| Compound | Theory | Remark | Allen-Feldman thermal conductivity at room temperature [W/mK] | Thermal diffusivity at room temperature [mm²/s] |
|---|---|---|---|---|
| a-Ge$_{0.3}$Ga$_{0.25}$Sn$_{0.25}$W$_{0.2}$O$_{2.08}$ | r²SCAN+rVV10 | a learned potential made the glass; this method failed its lab check; its conductivities tend to be low | 0.549 | 0.262 |
| a-Al$_{0.77}$Y$_{0.12}$K$_{0.11}$O$_{1.39}$ | r²SCAN+rVV10 | a learned potential made the glass; this method failed its lab check; its conductivities tend to be low | 1.05 | 0.475 |
| amorphous hafnium aluminum oxynitride (Al/(Hf+Al) = 0.49, N/(N+O) = 0.34) | r²SCAN+rVV10 | a learned potential made the glass; this method failed its lab check; its conductivities tend to be low | 0.819 | 0.334 |
| a-Hf$_{0.4}$Si$_{0.37}$Al$_{0.23}$O$_{1.89}$ | r²SCAN+rVV10 | a learned potential made the glass; this method failed its lab check; its conductivities tend to be low | 0.728 | 0.327 |
| a-As$_{0.1}$Se$_{0.76}$S$_{0.14}$ | r²SCAN+rVV10 | a learned potential made the glass; this method failed its lab check; its conductivities tend to be low | 0.128 | 0.0992 |
| a-Ge$_{0.14}$Sb$_{0.2}$Te$_{0.16}$Se$_{0.5}$ | r²SCAN+rVV10 | a learned potential made the glass; this method failed its lab check; its conductivities tend to be low | 0.138 | 0.111 |
| a-Ge$_{0.06}$Sb$_{0.06}$Te$_{0.88}$ | r²SCAN+rVV10 | a learned potential made the glass; this method failed its lab check; its conductivities tend to be low | 0.141 | 0.125 |
| a-Sn$_{0.15}$Ge$_{0.5}$Sb$_{0.05}$Te$_{0.3}$ | r²SCAN+rVV10 | a learned potential made the glass; this method failed its lab check; its conductivities tend to be low | 0.194 | 0.140 |
| amorphous aluminum hafnium silicon zirconium oxynitride (Hf/(Al+Hf+Si+Zr) = 0.24, Si/(Al+Hf+Si+Zr) = 0.24, Zr/(Al+Hf+Si+Zr) = 0.17, N/(N+O) = 0.09) | r²SCAN+rVV10 | a learned potential made the glass; this method failed its lab check; its conductivities tend to be low | 0.871 | 0.371 |
| amorphous Sb27Ge5S50Se18 | r²SCAN+rVV10 | a learned potential made the glass; this method failed its lab check; its conductivities tend to be low | 0.173 | 0.125 |
| amorphous aluminum silicon oxynitride (Si/(Al+Si) = 0.5, N/(N+O) = 0.38) | r²SCAN+rVV10 | a learned potential made the glass; this method failed its lab check; its conductivities tend to be low | 1.27 | 0.585 |
| a-Ta$_{0.58}$Pb$_{0.31}$Al$_{0.11}$O$_{1.93}$ | r²SCAN+rVV10 | a learned potential made the glass; this method failed its lab check; its conductivities tend to be low | 0.524 | 0.253 |
| amorphous hafnium aluminum oxynitride (Al/(Hf+Al) = 0.11, N/(N+O) = 0.07) | r²SCAN+rVV10 | a learned potential made the glass; this method failed its lab check; its conductivities tend to be low | 0.841 | 0.330 |
| a-Ga$_{0.37}$Mg$_{0.29}$In$_{0.28}$Sn$_{0.06}$O$_{1.39}$ | r²SCAN+rVV10 | a learned potential made the glass; this method failed its lab check; its conductivities tend to be low | 0.845 | 0.328 |
| a-Ge$_{0.3}$Te$_{0.09}$Se$_{0.61}$ | r²SCAN+rVV10 | a learned potential made the glass; this method failed its lab check; its conductivities tend to be low | 0.143 | 0.114 |
| amorphous Y54Si27Ti12Hf7 oxide | r²SCAN+rVV10 | a learned potential made the glass; this method failed its lab check; its conductivities tend to be low | 0.800 | 0.348 |
| a-In$_{0.14}$Te$_{0.86}$ | r²SCAN+rVV10 | a learned potential made the glass; this method failed its lab check; its conductivities tend to be low | 0.140 | 0.124 |
| a-In$_{0.61}$Ga$_{0.32}$Zn$_{0.07}$O$_{x}$ | r²SCAN+rVV10 | a learned potential made the glass; this method failed its lab check; its conductivities tend to be low | 0.777 | 0.310 |
| a-Al$_{0.59}$Si$_{0.22}$La$_{0.19}$O$_{1.61}$ | r²SCAN+rVV10 | a learned potential made the glass; this method failed its lab check; its conductivities tend to be low | 0.915 | 0.431 |
| amorphous Ti61Ta28Nb6Ba5 oxide | r²SCAN+rVV10 | a learned potential made the glass; this method failed its lab check; its conductivities tend to be low | 0.853 | 0.356 |
| a-Ge$_{0.17}$Te$_{0.64}$Se$_{0.19}$ | r²SCAN+rVV10 | a learned potential made the glass; this method failed its lab check; its conductivities tend to be low | 0.123 | 0.107 |
| a-Sb$_{0.11}$Te$_{0.89}$ | r²SCAN+rVV10 | a learned potential made the glass; this method failed its lab check; its conductivities tend to be low | 0.160 | 0.141 |
| a-Ga$_{0.15}$Ge$_{0.2}$Se$_{0.65}$ | r²SCAN+rVV10 | a learned potential made the glass; this method failed its lab check; its conductivities tend to be low | 0.174 | 0.128 |
| a-Ta$_{0.53}$Si$_{0.21}$Al$_{0.13}$Ti$_{0.13}$O$_{2.2}$ | r²SCAN+rVV10 | a learned potential made the glass; this method failed its lab check; its conductivities tend to be low | 0.686 | 0.322 |
| a-Ge$_{0.23}$Si$_{0.18}$Sb$_{0.18}$Se$_{0.41}$ | r²SCAN+rVV10 | a learned potential made the glass; this method failed its lab check; its conductivities tend to be low | 0.159 | 0.119 |
| amorphous Zr51Bi30Ti19 oxide | r²SCAN+rVV10 | a learned potential made the glass; this method failed its lab check; its conductivities tend to be low | 0.798 | 0.339 |
| amorphous Al62Zr24Mg14 oxide | r²SCAN+rVV10 | a learned potential made the glass; this method failed its lab check; its conductivities tend to be low | 1.23 | 0.498 |
| a-Hf$_{0.54}$Nb$_{0.24}$Zr$_{0.22}$O$_{2.12}$ | r²SCAN+rVV10 | a learned potential made the glass; this method failed its lab check; its conductivities tend to be low | 0.875 | 0.353 |